HSE06 run on rhombohedral Ta2Ti3Ir intermetallic [R-3m] finished: conventional cell volume (hexagonal axes) = 299.0 Å³, number of atoms in the cell = 18
r2SCAN run on AgCuHgGeTe4 [I-4] finished: cell volume V (Z = 2) = 485.8 Å³
PET-OMat-S+D3(BJ) (machine-learned potential) run on Al2TeSe [R3m] finished: unit cell volume (hexagonal axes) = 328.5 Å³, number of formula units Z = 3
r2SCAN run on rhombohedral MgAl2SiO6 [R-3m] finished: volume of the unit cell (hexagonal axes) = 315.3 Å³, number of formula units Z = 3
SevenNet-0 (machine-learned potential) run on tetragonal vanadium disilicide [I4/mmm] finished: unit cell volume (Z = 2) = 77.01 Å³, volume per atom = 12.84 Å³
PBEsol run on orthorhombic ordered Mg0.75Zn0.25O [Cmmm] finished: volume of the unit cell (16 atoms) = 151.0 Å³, volume per atom = 9.435 Å³
r2SCAN run on CoCu2Ga6 [I4/mmm] finished: unit cell volume (18 atoms) = 277.2 Å³
r2SCAN run on PdAu8Al2 [C2/m] finished: cell volume V (Z = 2) = 367.6 Å³
r2SCAN run on monoclinic Ba8Bi3AsSe2 [C2] finished: volume of the unit cell (Z = 2) = 1114 Å³
PBEsol run on hexagonal gold nickel oxide (AuNiO2) [P6_3/mmc] finished: volume of the conventional unit cell (8 atoms) = 89.19 Å³, volume per atom = 11.15 Å³
PBE+D3(BJ) run on trigonal ordered ZrS0.2Se1.8 [P3m1] finished: cell volume V (15 atoms) = 361.3 Å³
PET-OMat-S (machine-learned potential) run on triclinic Mg2CuAs2O8 [P-1] finished: volume of the conventional unit cell (13 atoms) = 163.5 Å³